DFT results

Crystal & Symmetry & System & Method & Work function φ [eV] \\
\hline
Hf2O & P-31m & (11-21) surface & r2SCAN+rVV10 & 3.74 \\